{"formula": "LaRu4Bi12", "sg": "Im-3", "xc": "a learned potential, quasi-harmonic to first order, on a structure that the potential relaxed and DFT didn't", "orientationally averaged coefficient of linear thermal expansion α at 300 K from a machine-learned interatomic potential [×10⁻⁶ K⁻¹]": 11.3, "mean α_L (ML potential, 300–1000 K) [×10⁻⁶ K⁻¹]": 11.5, "MLIP-predicted mode-averaged Gruneisen parameter at T = 300 K": 1.82, "thermal pressure coefficient at 300 K from a machine-learning potential [MPa/K]": 2.78, "axial thermal expansivity along a at T = 300 K using a machine-learned force field [×10⁻⁶ K⁻¹]": 11.3, "linear thermal expansion coefficient along the b axis at 300 K from a machine-learned potential [×10⁻⁶ K⁻¹]": 11.3}
{"formula": "PbSbTl2", "sg": "P4/nmm", "xc": "PET-OMat, quasi-harmonic to first order, on a structure that the potential relaxed and DFT didn't", "orientationally averaged coefficient of linear thermal expansion α at 300 K from a machine-learned interatomic potential [×10⁻⁶ K⁻¹]": 34.9, "MLIP-predicted mode-averaged Gruneisen parameter at T = 300 K": 2.43, "thermal pressure coefficient at 300 K from a machine-learning potential [MPa/K]": 3.17, "axial thermal expansivity along a at T = 300 K using a machine-learned force field [×10⁻⁶ K⁻¹]": 9.8, "linear thermal expansion coefficient along the b axis at 300 K from a machine-learned potential [×10⁻⁶ K⁻¹]": 9.8, "MLIP-predicted c-axis CTE at 300 K [×10⁻⁶ K⁻¹]": 85.2}
{"formula": "MgRuSi", "sg": "P4/nmm", "xc": "a learned potential, quasi-harmonic to first order, on a structure that the potential relaxed and DFT didn't", "orientationally averaged coefficient of linear thermal expansion α at 300 K from a machine-learned interatomic potential [×10⁻⁶ K⁻¹]": 8.3, "mean α_L (ML potential, 300–1000 K) [×10⁻⁶ K⁻¹]": 9.0, "MLIP-predicted mode-averaged Gruneisen parameter at T = 300 K": 1.24, "thermal pressure coefficient at 300 K from a machine-learning potential [MPa/K]": 2.76, "axial thermal expansivity along a at T = 300 K using a machine-learned force field [×10⁻⁶ K⁻¹]": 7.4, "linear thermal expansion coefficient along the b axis at 300 K from a machine-learned potential [×10⁻⁶ K⁻¹]": 7.4}
{"formula": "AgCu3S2", "sg": "P21", "xc": "a learned potential, quasi-harmonic to first order, on a structure that the potential relaxed and DFT didn't", "orientationally averaged coefficient of linear thermal expansion α at 300 K from a machine-learned interatomic potential [×10⁻⁶ K⁻¹]": 14.4, "mean α_L (ML potential, 300–1000 K) [×10⁻⁶ K⁻¹]": 15.2, "MLIP-predicted mode-averaged Gruneisen parameter at T = 300 K": 1.51, "thermal pressure coefficient at 300 K from a machine-learning potential [MPa/K]": 3.70}
{"formula": "Cd6Tm2Zn", "sg": "C2/m", "xc": "a learned potential, quasi-harmonic to first order, on a structure that the potential relaxed and DFT didn't", "orientationally averaged coefficient of linear thermal expansion α at 300 K from a machine-learned interatomic potential [×10⁻⁶ K⁻¹]": 20.0, "MLIP-predicted mode-averaged Gruneisen parameter at T = 300 K": 2.12, "thermal pressure coefficient at 300 K from a machine-learning potential [MPa/K]": 4.04}
{"formula": "Al7Pd3", "sg": "Im-3m", "xc": "a learned potential, quasi-harmonic to first order, on a structure that the potential relaxed and DFT didn't", "orientationally averaged coefficient of linear thermal expansion α at 300 K from a machine-learned interatomic potential [×10⁻⁶ K⁻¹]": 8.8, "mean α_L (ML potential, 300–1000 K) [×10⁻⁶ K⁻¹]": 9.6, "MLIP-predicted mode-averaged Gruneisen parameter at T = 300 K": 1.38, "thermal pressure coefficient at 300 K from a machine-learning potential [MPa/K]": 3.15, "axial thermal expansivity along a at T = 300 K using a machine-learned force field [×10⁻⁶ K⁻¹]": 8.8, "linear thermal expansion coefficient along the b axis at 300 K from a machine-learned potential [×10⁻⁶ K⁻¹]": 8.8}
{"formula": "BGeY", "sg": "I41md", "xc": "a learned potential, quasi-harmonic to first order, on a structure that the potential relaxed and DFT didn't", "orientationally averaged coefficient of linear thermal expansion α at 300 K from a machine-learned interatomic potential [×10⁻⁶ K⁻¹]": 10.7, "mean α_L (ML potential, 300–1000 K) [×10⁻⁶ K⁻¹]": 11.9, "MLIP-predicted mode-averaged Gruneisen parameter at T = 300 K": 1.69, "thermal pressure coefficient at 300 K from a machine-learning potential [MPa/K]": 3.84, "axial thermal expansivity along a at T = 300 K using a machine-learned force field [×10⁻⁶ K⁻¹]": 13.1, "linear thermal expansion coefficient along the b axis at 300 K from a machine-learned potential [×10⁻⁶ K⁻¹]": 13.1}
{"formula": "AsAuCa", "sg": "P-62m", "xc": "PET-OMAD, quasi-harmonic to first order (on a structure that the potential relaxed and DFT didn't)", "orientationally averaged coefficient of linear thermal expansion α at 300 K from a machine-learned interatomic potential [×10⁻⁶ K⁻¹]": 22.3, "MLIP-predicted mode-averaged Gruneisen parameter at T = 300 K": 2.78, "axial thermal expansivity along a at T = 300 K using a machine-learned force field [×10⁻⁶ K⁻¹]": 21.0, "linear thermal expansion coefficient along the b axis at 300 K from a machine-learned potential [×10⁻⁶ K⁻¹]": 21.0, "MLIP-predicted c-axis CTE at 300 K [×10⁻⁶ K⁻¹]": 24.7}
{"formula": "HfTi2W5", "sg": "I4/mmm", "xc": "PET-OMAD, quasi-harmonic to first order (on a structure that the potential relaxed and DFT didn't)", "orientationally averaged coefficient of linear thermal expansion α at 300 K from a machine-learned interatomic potential [×10⁻⁶ K⁻¹]": 7.2, "mean α_L (ML potential, 300–1000 K) [×10⁻⁶ K⁻¹]": 7.5, "MLIP-predicted mode-averaged Gruneisen parameter at T = 300 K": 1.79, "axial thermal expansivity along a at T = 300 K using a machine-learned force field [×10⁻⁶ K⁻¹]": 7.8, "linear thermal expansion coefficient along the b axis at 300 K from a machine-learned potential [×10⁻⁶ K⁻¹]": 7.8, "MLIP-predicted c-axis CTE at 300 K [×10⁻⁶ K⁻¹]": 6.1}
{"formula": "Hg4Pd2PrTl3", "sg": "I-4m2", "xc": "a learned potential, quasi-harmonic to first order, on a structure that the potential relaxed and DFT didn't", "orientationally averaged coefficient of linear thermal expansion α at 300 K from a machine-learned interatomic potential [×10⁻⁶ K⁻¹]": 19.7, "MLIP-predicted mode-averaged Gruneisen parameter at T = 300 K": 2.38, "thermal pressure coefficient at 300 K from a machine-learning potential [MPa/K]": 4.21, "axial thermal expansivity along a at T = 300 K using a machine-learned force field [×10⁻⁶ K⁻¹]": 18.9, "linear thermal expansion coefficient along the b axis at 300 K from a machine-learned potential [×10⁻⁶ K⁻¹]": 18.9, "MLIP-predicted c-axis CTE at 300 K [×10⁻⁶ K⁻¹]": 21.3}
{"formula": "Ga3LiPd2", "sg": "P-3m1", "xc": "a learned potential, quasi-harmonic to first order, on a structure that the potential relaxed and DFT didn't", "orientationally averaged coefficient of linear thermal expansion α at 300 K from a machine-learned interatomic potential [×10⁻⁶ K⁻¹]": 18.5, "MLIP-predicted mode-averaged Gruneisen parameter at T = 300 K": 2.29, "thermal pressure coefficient at 300 K from a machine-learning potential [MPa/K]": 6.20, "axial thermal expansivity along a at T = 300 K using a machine-learned force field [×10⁻⁶ K⁻¹]": 17.9, "linear thermal expansion coefficient along the b axis at 300 K from a machine-learned potential [×10⁻⁶ K⁻¹]": 17.9, "MLIP-predicted c-axis CTE at 300 K [×10⁻⁶ K⁻¹]": 19.8}
{"formula": "F8GeTh", "sg": "Cm", "xc": "PET-MAD, quasi-harmonic to first order, on a structure that the potential relaxed and DFT didn't", "orientationally averaged coefficient of linear thermal expansion α at 300 K from a machine-learned interatomic potential [×10⁻⁶ K⁻¹]": 10.7, "mean α_L (ML potential, 300–1000 K) [×10⁻⁶ K⁻¹]": 12.1, "MLIP-predicted mode-averaged Gruneisen parameter at T = 300 K": 0.53, "thermal pressure coefficient at 300 K from a machine-learning potential [MPa/K]": 1.19}
{"formula": "F7Li9P2Zn2", "sg": "P4/nmm", "xc": "a learned potential, quasi-harmonic to first order, on a structure that the potential relaxed and DFT didn't", "orientationally averaged coefficient of linear thermal expansion α at 300 K from a machine-learned interatomic potential [×10⁻⁶ K⁻¹]": 28.7, "MLIP-predicted mode-averaged Gruneisen parameter at T = 300 K": 1.62, "thermal pressure coefficient at 300 K from a machine-learning potential [MPa/K]": 5.30, "axial thermal expansivity along a at T = 300 K using a machine-learned force field [×10⁻⁶ K⁻¹]": 28.7, "linear thermal expansion coefficient along the b axis at 300 K from a machine-learned potential [×10⁻⁶ K⁻¹]": 28.7, "MLIP-predicted c-axis CTE at 300 K [×10⁻⁶ K⁻¹]": 28.6}
{"formula": "BNbO4", "sg": "I41/amd", "xc": "PET-MAD, quasi-harmonic to first order (on a structure that the potential relaxed and DFT didn't)", "orientationally averaged coefficient of linear thermal expansion α at 300 K from a machine-learned interatomic potential [×10⁻⁶ K⁻¹]": 4.1, "mean α_L (ML potential, 300–1000 K) [×10⁻⁶ K⁻¹]": 5.9, "MLIP-predicted mode-averaged Gruneisen parameter at T = 300 K": 1.07, "axial thermal expansivity along a at T = 300 K using a machine-learned force field [×10⁻⁶ K⁻¹]": 5.0, "linear thermal expansion coefficient along the b axis at 300 K from a machine-learned potential [×10⁻⁶ K⁻¹]": 5.0, "MLIP-predicted c-axis CTE at 300 K [×10⁻⁶ K⁻¹]": 2.5}
{"formula": "Ca2PdCu2Zn4", "sg": "C2/m", "xc": "PET-OMAD, quasi-harmonic to first order (on a structure that the potential relaxed and DFT didn't)", "orientationally averaged coefficient of linear thermal expansion α at 300 K from a machine-learned interatomic potential [×10⁻⁶ K⁻¹]": 12.6, "mean α_L (ML potential, 300–1000 K) [×10⁻⁶ K⁻¹]": 13.0, "MLIP-predicted mode-averaged Gruneisen parameter at T = 300 K": 1.19}
{"formula": "Nd4N3S", "sg": "Pm-3m", "xc": "a learned potential, quasi-harmonic to first order, on a structure that the potential relaxed and DFT didn't", "orientationally averaged coefficient of linear thermal expansion α at 300 K from a machine-learned interatomic potential [×10⁻⁶ K⁻¹]": 16.0, "mean α_L (ML potential, 300–1000 K) [×10⁻⁶ K⁻¹]": 16.7, "MLIP-predicted mode-averaged Gruneisen parameter at T = 300 K": 2.98, "thermal pressure coefficient at 300 K from a machine-learning potential [MPa/K]": 6.11, "axial thermal expansivity along a at T = 300 K using a machine-learned force field [×10⁻⁶ K⁻¹]": 16.0, "linear thermal expansion coefficient along the b axis at 300 K from a machine-learned potential [×10⁻⁶ K⁻¹]": 16.0}